First-principles data

Q: What does r2SCAN + SOC give for C22H16Cl2N6O4 (space group No. 2)?
A: The valence spin splitting is 0.00 meV, the valence spin splitting coefficient α is 0.00 eV Å, the conduction spin splitting is 0.00 meV and the conduction spin splitting coefficient α is 0.00 eV Å.

Task: estimate the r²SCAN result for Mg4Rh2Ag3 (space group No. 164).
Answer: interband ε2 (3 eV) 8.8 and interband ε2 (5 eV) 3.4

Q: What does optB88-vdW give for kotulskite (PdTe) (sheared by +0.75% between the [1-100] and [0001] axes)?
A: The lowest optical phonon at the zone centre (negative if imaginary) is 70.13 cm⁻¹.

Task: estimate the r2SCAN+U result for Cs2UCl6 (space group P-3m1).
Answer: energy above hull 0.0 meV/atom and density 3.95 g/cm³
In the lab, it shows a density of 4.04 g/cm³ (x-rays).

Q: What does r2SCAN+U and HSE06 give for Mg31NiO32 (space group No. 221)?
A: The static dielectric constant is 10.

Task: estimate the GGA-PBEsol result for Sr substituting for W (SrW) (site 2 of 2) in monoclinic WO3 (space group No. 14) (substitution level 1/8).
Answer: net spin moment of the cell 2 μB and largest spin moment on one atom 0.902 μB

Task: estimate the r2SCAN+U result for NiMn4O8 (space group No. 12) (T/K = 600).
Answer: median speed (heat carriers along the worst direction) 2.4 km/s and median lifetime (heat carriers along the worst direction) 7.6 ps

Task: estimate the r²SCAN result for Dy2Te4SO14 (space group No. 2).
Answer: electrons per atom (filled shells, Dy 5d) 1.1, band centre from the valence band top (filled shells, Dy 5d) -3.20 eV, electrons per atom (filled shells, Te 5s) 1.4, band centre from the valence band top (filled shells, Te 5s) -7.86 eV, electrons per atom (filled shells, Te 5p) 1.9 and band centre from the valence band top (filled shells, Te 5p) -4.05 eV

Q: What does r²SCAN give for Y5Tl3 (space group No. 193)?
A: The permittivity at 633 nm (ε2) is 19.

Q: What does r²SCAN give for Y2PdS (space group Cmcm)?
A: The resistivity times mean free path along worst axis is 63.6 ×10⁻¹⁶ Ω m².

Task: estimate the r²SCAN result for Ag5Zn6Ga (space group No. 71).
Answer: shear modulus 22.4 GPa, Young's modulus 62.5 GPa, Poisson ratio 0.40, density 8.93 g/cm³, hydrostatic bulk modulus 99.3 GPa and universal anisotropy index 13

Task: estimate the r²SCAN result for the (101) CuMg4O5 surface (space group No. 139) (terminated by Cu over O and, on the other side, terminated by O over Mg, O, Mg, O, Mg, O and Mg).
Answer: mean surface energy 2.32 J/m² and mean tensile surface stress averaged over directions 0.3 N/m

Task: estimate the GGA-PBEsol result for InBN2 (space group No. 115) (biaxially strained by -0.75% in the (110) plane) (remark: without LO-TO splitting).
Answer: highest zone-center phonon frequency 886 cm-1

Task: estimate the r2SCAN+rVV10 with HSE06 band edges result for Ag2GeS3(100) [Cmc2_1] deposited on AlP(110) [F-43m].
Answer: valence offset (film less substrate) 0.13 eV and conduction offset (film less substrate) -0.52 eV

Q: What does r2SCAN+rVV10 give for InGaSe3 (space group No. 169)?
A: The electrons per atom (filled shells, In 5s) is 1.0, the band centre from the valence band top (filled shells, In 5s) is -5.45 eV, the electrons per atom (filled shells, In 5p) is 1.5, the electrons per atom (filled shells, Ga 4s) is 1.0, the band centre from the valence band top (filled shells, Ga 4s) is -6.88 eV and the electrons per atom (filled shells, Ga 4p) is 1.7.

Task: estimate the r²SCAN result for HoIn3 (space group No. 221).
Answer: shear modulus 27.1 GPa, Young's modulus 71.1 GPa, Poisson ratio 0.31, density 8.75 g/cm³, hydrostatic bulk modulus 62.5 GPa and universal anisotropy index 0.02

Q: What does r²SCAN give for the (111) surface of Sc3Zn3O (space group Fd-3m) (ending in 3 Zn over 3 Sc and, on the other side, ending in 3 Sc over ZnO3)?
A: The mean surface energy is 1.54 J/m² and the mean tensile surface stress averaged over directions is 1.7 N/m.

Task: estimate the r²SCAN result for CuCr4VSe8 (space group F-43m).
Answer: magnetisation 0.56 T

Task: estimate the r²SCAN result for the (100) Sr2CaMg surface (space group No. 99) (terminated by a half layer of SrCa over SrMg).
Answer: work function 2.8 eV

Task: estimate the r²SCAN result for Ag2Zn7 (space group No. 63).
Answer: interband ε2 (0.5 eV) 76, interband ε2 (0.75 eV) 74, interband ε2 (1 eV) 39, interband ε2 (1.25 eV) 20, interband ε2 (1.5 eV) 19 and interband ε2 (2 eV) 33

Task: estimate the r²SCAN result for La3Rh2Si4 (space group No. 12).
Answer: electrons per atom (filled shells, La 5d) 2.1, band centre from the Fermi level (filled shells, La 5d) -2.40 eV, electrons per atom (filled shells, La 4f) 0.2, band centre from the Fermi level (filled shells, La 4f) -1.72 eV, electrons per atom (filled shells, Rh 4d) 8.4 and band centre from the Fermi level (filled shells, Rh 4d) -2.64 eV

Task: estimate the MACE-MPA-0 (machine-learned potential) result for CsHgZnSe2 (space group No. 67).
Answer: lowest optical phonon at the zone centre (negative if imaginary) -79.25 cm⁻¹

Q: What does r2SCAN+rVV10 give for (SiO2)0.844(B2O3)0.156 glass (remark: a learned potential made the glass; the cells have voids)?
A: The mean Born charge (B) is 2.21 e, the mean Born charge (O) is -1.57 e and the mean Born charge (Si) is 3.19 e.

Q: What does r2SCAN0, of the electrons alone, at long wavelengths give for Al9Si2O16(BO3) (space group No. 8)?
A: The birefringence is 0.024 and the refractive index is 1.601.

Q: What does HSE give for the (110) surface of Zr4AuIn3 (space group P4/mmm) (4.4 Å film)?
A: The calculated band gap is 0.0 eV.

Q: What does r2SCAN+rVV10 give for KNaCl2 (space group R-3m)?
A: The nearest neighbours (Na–Cl) is 2.84 Å and the nearest neighbours (K–Cl) is 3.07 Å.

Q: What does PBEsol+DMFT at 600 K, paramagnetic give for Ni2Mn3O8 (space group No. 12)?
A: The largest instantaneous local moment along one axis by DMFT is 3.13 μB, the paramagnet's largest lasting local moment along one axis by DMFT is 2.94 μB and the gap of the paramagnet by DMFT is 2.21 eV.

Q: What does r²SCAN give for KLiYF5 (space group No. 14)?
A: The bulk modulus is 56 GPa.

Task: estimate the r2SCAN+rVV10 with HSE06 band edges result for AlSb(110) [F-43m] deposited on SiO2(01-11) [P3_221].
Answer: valence offset (film less substrate) 3.94 eV and conduction offset (film less substrate) -2.37 eV

Q: What does r²SCAN give for beta-Ca2(SO4)2·H2O?
A: The energy above hull is 25 meV/atom, the cohesive energy is 4.78 eV/atom and the density is 2.68 g/cm³.
As measured, CaSO4(H2O)0.5 (alloy, bassanite, C2) has a density of 2.74 g/cm³ (synthetic hemihydrate).

Q: What does r2SCAN+rVV10 with HSE06 band edges give for CaAg(010) [Cmcm]/La2O2S(0001) [P-3m1] (remark: this method failed a lab check: a barrier's change between two metals on one substrate)?
A: The electron barrier is 0.44 eV and the hole barrier is 3.64 eV.

Task: estimate the r²SCAN result for Zr2Ni6Cu (space group No. 12).
Answer: elastic constant (C44) 69.4 GPa, elastic constant (C55) 64.9 GPa, elastic constant (C66) 79.0 GPa, elastic constant (C15) -13.3 GPa, elastic constant (C25) 27.1 GPa and elastic constant (C35) -6.2 GPa